formula; space group; system; theory; remark; unrelaxed defect formation energy [eV]; total moment difference (final − initial) [μ_B]
CoZr2Si2; C2/m; neutral missing cobalt atom (v_Co), Co-rich; r2SCAN meta-GGA; -; 1.87; 1.7
ScNi2In; Fm-3m; neutral In vacancy, In-rich; r2SCAN meta-GGA; ends as Ni on In's site beside a vacancy of Ni; 3.59; 0.0
Heusler ScPd2Sn; Fm-3m; neutral Pd vacancy, Pd-rich; r2SCAN meta-GGA; -; 1.12; 0.0
Bi2Sr5O2; P4/mmm; neutral missing strontium atom (v_Sr), site 4i at 0 0.5 0.28, Sr-rich; r2SCAN+rVV10; -; 5.03; 0.0